r²SCAN+rVV10, harmonic, at constant volume run on Cl6 Cs2 Li1 Lu1 (Fm-3m, No. 225) finished: harmonic phonon specific heat C_ph at 298 K using the r2SCAN functional = 239 J/(mol K)
r²SCAN+rVV10, harmonic, at constant volume run on Rh1 Sb1 Th1 (F-43m, No. 216) finished: harmonic phonon specific heat C_ph at 298 K using the r2SCAN functional = 72.9 J/(mol K)
r²SCAN+rVV10, harmonic, at constant volume run on Ag1 Bi1 K2 (Cmcm, No. 63), element: Ag finished: harmonic phonon specific heat C_ph at 298 K using the r2SCAN functional = 98.0 J/(mol K)
r²SCAN+rVV10, harmonic, at constant volume run on Mg2 N5 S2 Sm3 (P4/nmm, No. 129) finished: harmonic phonon specific heat C_ph at 298 K using the r2SCAN functional = 258 J/(mol K)
r²SCAN, harmonic, at constant volume run on B2 F1 Li1 O3 (R3, No. 146), element: F finished: harmonic phonon specific heat C_ph at 298 K using the r2SCAN functional = 95.2 J/(mol K)
r²SCAN, harmonic, at constant volume run on Ge1 P3 Pt4 Sr4 (R3, No. 146) finished: harmonic phonon specific heat C_ph at 298 K using the r2SCAN functional = 281 J/(mol K)
r²SCAN, harmonic, at constant volume run on rocksalt columbium carbide (NbC) (Fm-3m, No. 225), at: L finished: harmonic phonon specific heat C_ph at 298 K using the r2SCAN functional = 37.0 J/(mol K) [expt.: heat capacity 36.9 J/(mol K) (300 K)]
r²SCAN, harmonic, at constant volume run on In2 La1 Sn1 (P4/mmm, No. 123) finished: harmonic phonon specific heat C_ph at 298 K using the r2SCAN functional = 98.0 J/(mol K)
r²SCAN, harmonic, at constant volume run on chalcopyrite silver selenogallate (AgGaSe2), element: Ag finished: harmonic phonon specific heat C_ph at 298 K using the r2SCAN functional = 95.2 J/(mol K)
r²SCAN+rVV10, harmonic, at constant volume run on F6 In1 Nb1 (R-3, No. 148) finished: harmonic phonon specific heat C_ph at 298 K using the r2SCAN functional = 168.8 J/(mol K)
r²SCAN, harmonic, at constant volume run on Be1 C1 Ca1 (Pnma, No. 62) finished: harmonic phonon specific heat C_ph at 298 K using the r2SCAN functional = 52.5 J/(mol K)
r²SCAN, harmonic, at constant volume run on H3 Pd1 Sr1 (Pm-3m, No. 221) finished: harmonic phonon specific heat C_ph at 298 K using the r2SCAN functional = 72.0 J/(mol K)
r²SCAN, harmonic, at constant volume run on Ag1 K1 S1 (P-6m2, No. 187), element: K finished: harmonic phonon specific heat C_ph at 298 K using the r2SCAN functional = 71.7 J/(mol K)
r²SCAN+rVV10, harmonic, at constant volume run on Cs2 F2 H2 Sr1 (I4/mmm, No. 139) finished: harmonic phonon specific heat C_ph at 298 K using the r2SCAN functional = 145.6 J/(mol K)
r²SCAN, harmonic, at constant volume run on Cs1 La1 O2 (P63/mmc, No. 194) finished: harmonic phonon specific heat C_ph at 298 K using the r2SCAN functional = 91.2 J/(mol K)
r²SCAN, harmonic, at constant volume run on antifluorite Li2Te (Fm-3m) finished: harmonic phonon specific heat C_ph at 298 K using the r2SCAN functional = 67.5 J/(mol K)
r²SCAN+rVV10, harmonic, at constant volume run on Br2 Cl2 Mg1 Tl2 (I4/mmm, No. 139) finished: harmonic phonon specific heat C_ph at 298 K using the r2SCAN functional = 168.0 J/(mol K)
r²SCAN, harmonic, at constant volume run on Sc2Au (Pnma), element: Au finished: harmonic phonon specific heat C_ph at 298 K using the r2SCAN functional = 71.1 J/(mol K)
r²SCAN, harmonic, at constant volume run on Ag3 Cs1 Rb2 Sb2 (R3m, No. 160), element: Rb finished: harmonic phonon specific heat C_ph at 298 K using the r2SCAN functional = 196.8 J/(mol K)
r²SCAN, harmonic, at constant volume run on LiMgIn2 (I4/mmm) finished: harmonic phonon specific heat C_ph at 298 K using the r2SCAN functional = 94.4 J/(mol K)
r²SCAN, harmonic, at constant volume run on Li10Sc3TeBr17 (I-4c2) finished: harmonic phonon specific heat C_ph at 298 K using the r2SCAN functional = 735 J/(mol K)
r²SCAN, harmonic, at constant volume run on CsCl-type iron monosilicide (FeSi) finished: harmonic phonon specific heat C_ph at 298 K using the r2SCAN functional = 41.0 J/(mol K) [expt.: FeSi (P213): heat capacity 49.8 J/(mol K) (298 K)]
r²SCAN, harmonic, at constant volume run on Ag1 Lu1 Mg1 S3 (P3m1, No. 156) finished: harmonic phonon specific heat C_ph at 298 K using the r2SCAN functional = 138.6 J/(mol K)
r²SCAN, harmonic, at constant volume run on Al2 B4 Ca2 O11 (P-1, No. 2) finished: harmonic phonon specific heat C_ph at 298 K using the r2SCAN functional = 287 J/(mol K)
r²SCAN, harmonic, at constant volume run on Cl2 I2 La3 O12 Y1 (P21212, No. 18), element: I finished: harmonic phonon specific heat C_ph at 298 K using the r2SCAN functional = 392 J/(mol K)
r²SCAN, harmonic, at constant volume run on LaPtCu (P63/mmc) finished: harmonic phonon specific heat C_ph at 298 K using the r2SCAN functional = 72.9 J/(mol K)
r²SCAN, harmonic, at constant volume run on Na2 Nb1 O6 V1 (R3, No. 146) finished: harmonic phonon specific heat C_ph at 298 K using the r2SCAN functional = 189 J/(mol K)
r²SCAN+rVV10, harmonic, at constant volume run on KAuTe (P63/mmc) finished: harmonic phonon specific heat C_ph at 298 K using the r2SCAN functional = 73.5 J/(mol K)
r²SCAN, harmonic, at constant volume run on B1 Cr1 Cu1 (Cmcm, No. 63) finished: harmonic phonon specific heat C_ph at 298 K using the r2SCAN functional = 57.6 J/(mol K)
r²SCAN, harmonic, at constant volume run on As1 Cd1 K1 (P63/mmc, No. 194), element: K finished: harmonic phonon specific heat C_ph at 298 K using the r2SCAN functional = 72.6 J/(mol K)
r²SCAN, harmonic, at constant volume run on B6 Li4 O12 Ti11 (P321, No. 150) finished: harmonic phonon specific heat C_ph at 298 K using the r2SCAN functional = 578 J/(mol K)
r²SCAN, harmonic, at constant volume run on delafossite copper(I) gallium oxide (CuGaO2) finished: harmonic phonon specific heat C_ph at 298 K using the r2SCAN functional = 76.8 J/(mol K)